According to r2SCAN, Ca2HoMoO6 [P21/c] (remark: 4f moments left out; the magnetic order is undecided) has a largest site-resolved magnetic moment of 0.52 Bohr magnetons, a magnetization of 0.09 T and an energy advantage of parallel spin alignment over the best alternative arrangement of 0.0 meV per magnetic atom.